| crystal | space group | functional | result |
|---|---|---|---|
| Mo$_2$GeB | #194 | r2SCAN | average volume of molybdenum atoms by Bader partitioning 13.8 Å³; average volume of germanium atoms by Bader partitioning 16.9 Å³; average volume of boron atoms by Bader partitioning 9.6 Å³ |
| Hf3CrB7 | Cmcm | r2SCAN | average volume of hafnium atoms by Bader partitioning 12.0 Å³; average volume of chromium atoms by Bader partitioning 8.7 Å³; average volume of boron atoms by Bader partitioning 9.0 Å³ |